DFT results

| Crystal | Space group | Functional | Result |
|---|---|---|---|
| NiPtSbO<sub>6</sub> | No. 102 | r2SCAN+U | field gradient Vzz (Ni) 0.12 ×10²¹ V/m²; field gradient's asymmetry (Ni) 0.97; quadrupole coupling size (Ni) 0.465 MHz; highest NQR line (Ni) 0.267 MHz; field gradient Vzz (Sb) 5.58 ×10²¹ V/m²; field gradient's asymmetry (Sb) 0.37 |
| KAl2VO6 | C2/c | r2SCAN | volume 13.6 Å³/atom |